Computed values

| formula | symmetry | theory | theoretical lowest direct band-gap energy E_dir [eV] |
|---|---|---|---|
| B2SbAs | #8 | r2SCAN | 0.758 |